First-principles data

Task: estimate the r2SCAN+U result for CaCoP₄O₁₂ in No. 15.
Answer: elastic constant (C46) -8.1 GPa

Q: What does r²SCAN give for Pd₂US₄ in No. 88?
A: The elastic constant (C16) is 17.3 GPa.

Q: What does r²SCAN give for Ag₇Au₃Ga in No. 156?
A: The elastic constant (C11) is 142 GPa, the elastic constant (C12) is 83.1 GPa, the elastic constant (C13) is 79.2 GPa, the elastic constant (C33) is 148 GPa, the elastic constant (C44) is 22.9 GPa and the elastic constant (C14) is 12.2 GPa.

Q: What does r²SCAN give for MnCoAl₂ in No. 123?
A: The elastic constant (C11) is 245 GPa, the elastic constant (C12) is 33.0 GPa, the elastic constant (C13) is 88.7 GPa, the elastic constant (C33) is 162 GPa, the elastic constant (C44) is 142 GPa and the elastic constant (C66) is 125 GPa.

Q: What does r2SCAN+U give for Ti₄VO₈ in No. 1?
A: The elastic constant (C24) is -15.0 GPa, the elastic constant (C25) is 2.2 GPa, the elastic constant (C26) is -1.6 GPa, the elastic constant (C34) is -14.8 GPa, the elastic constant (C35) is 27.7 GPa and the elastic constant (C36) is 0.8 GPa.

Task: estimate the r²SCAN result for Mg₂Pt₃Sb in No. 166.
Answer: elastic constant (C11) 228 GPa, elastic constant (C12) 86.0 GPa, elastic constant (C13) 100 GPa, elastic constant (C33) 281 GPa, elastic constant (C44) 41.0 GPa and elastic constant (C14) 16.6 GPa

Task: estimate the r²SCAN result for ordered Ba₀.₇₅Sr₀.₂₅B₆ in No. 123.
Answer: elastic constant (C11) 406 GPa, elastic constant (C12) 23.4 GPa, elastic constant (C13) 23.8 GPa, elastic constant (C33) 405 GPa, elastic constant (C44) 104 GPa and elastic constant (C66) 107 GPa

Task: estimate the r²SCAN result for ScIn(PO₄)₂ in No. 119.
Answer: elastic constant (C11) 280 GPa, elastic constant (C12) 45.0 GPa, elastic constant (C13) 129 GPa, elastic constant (C33) 417 GPa, elastic constant (C44) 87.6 GPa and elastic constant (C66) 31.1 GPa